First-principles data

PdAlO2 in R-3m
functional: r2SCAN
cell volume V (hexagonal axes): 124.3 Å³
number of formula units Z: 3

InSbSeTe₂ in R3m
functional: MACE-MPA-0+D3(BJ) (machine-learned potential)
unit-cell volume (hexagonal axes, Z = 3): 435.4 Å³

AuCu in Pm-3m
functional: PBEsol
unit-cell volume (Z = 1): 28.36 Å³

RbOs₂S₆ in Fd-3m
functional: r²SCAN+rVV10
cell volume V (Z = 8): 1710 Å³

YCu3As2 in P-3m1
functional: r2SCAN
unit cell volume: 97.26 Å³
number of formula units Z: 1

AlPbSb in P-3m1
functional: BLYP
cell volume: 223.4 Å³
number of atoms in the cell: 6

MnSc₃N₄ in Pm-3m
functional: r2SCAN
volume of the unit cell: 87.36 Å³
number of formula units Z: 1

LaHfTaN₃ in P2₁/m
functional: r2SCAN
unit cell volume: 158.3 Å³
number of atoms in the cell: 12